- PbHgCu2S4 (#121): PET-OMat-S (machine-learned potential) conventional cell volume 364.5 Å³, number of atoms in the cell 16
- Ga4Au2YCa (#38): DFT-r2SCAN volume of the unit cell (16 atoms) 307.1 Å³, volume per atom 19.20 Å³
- LiCo4PBi2 (P4/mmm): PET-OMat-S (machine-learned potential) volume of the unit cell 157.7 Å³, number of atoms in the cell 8
- NbFe4Pd (F-43m): MACE-MPA-0 (machine-learned potential) cell volume (Z = 4) 316.9 Å³